{"compound": "BaCdCu2Zn", "space_group": "I-4m2", "method": "GGA-PBEsol", "remark": "doubtful: it relaxed to a cell whose proportions differ from the given one's by over 8%", "average volume per atom [Å³/atom]": 20.8}
{"compound": "Fr3OsO4", "space_group": "I4/mmm", "method": "r2SCAN meta-GGA", "net magnetic moment μ [μB/atom]": 0.12}
{"compound": "TaW3S7Se", "space_group": "Pm", "method": "optB88-vdW", "electronic density of states near the Fermi level (within about 0.4 eV) [states/eV per atom]": 0.270}
{"compound": "Cu4ZnAl", "space_group": "C2/m", "method": "r2SCAN meta-GGA", "remark": "doubtful: it relaxed to a cell whose proportions differ from the given one's by over 8%", "minimum optical phonon frequency ω_min at the Γ point (imaginary modes negative) [1/cm]": 109.8}
{"compound": "BaCuPo2O7", "space_group": "Ama2", "method": "r2SCAN meta-GGA", "energy above the convex hull [meV atom⁻¹]": 43, "cohesive energy (E_coh) [eV/atom]": 4.05, "volumetric mass density [g/cc]": 7.33, "heat of formation with spin-orbit effects included [eV/atom]": -1.194}
{"compound": "BaLuGaSe4", "space_group": "Pnma", "method": "r2SCAN+U, at the ground state's structure", "estimated E_C − E_5d(Ce³⁺) [eV]": 0.09}
{"compound": "P6/mmm TiB2(0001) on R-3m Y2C(0001)", "method": "r2SCAN+rVV10", "work of separation [J m⁻²]": 4.49, "shortest interfacial contact distance [angstrom]": 2.59, "contact potential difference Φ(TiB2) − Φ(Y2C) [eV]": 2.13}
{"compound": "SrAg2ZrF8", "space_group": "Pmmm", "method": "r2SCAN meta-GGA", "energy above the convex hull [meV atom⁻¹]": 70, "cohesive energy (E_coh) [eV/atom]": 4.78, "volumetric mass density [g/cc]": 5.18}